First-principles data

- Ba₂HfO₆Sn [Fm3̄m, no. 225], electrons in the conduction band: r2SCAN+SOC (S²σ/τ)_max at T = 300 K subject to abs(S) ≥ 100 μV/K 9.0 ×10¹⁰ W/(m K² s)
- Ba2ZnBiSb [Cmc21], holes: HSE06+SOC maximum power factor per unit relaxation time (PF/τ) at 300 K 2.9 ×10¹⁰ W/(m K² s), maximum power factor per unit relaxation time (PF/τ) at 600 K 9.3 ×10¹⁰ W/(m K² s), maximum power factor per unit relaxation time (PF/τ) at 900 K 16 ×10¹⁰ W/(m K² s)